Experimentally, PtGe (phase not stated) has a band gap of 0 eV (a metal, no gap). Calculations on PtGe (platinum monogermanide) in P213, #198 with HISS yield a computed band gap Eg of 0.00 eV.
With r2SCAN+rVV10, we obtain for Br2 Ho1 I1 in C2/m, #12 (remark: 4f levels left out) a computed band gap Eg of 3.60 eV.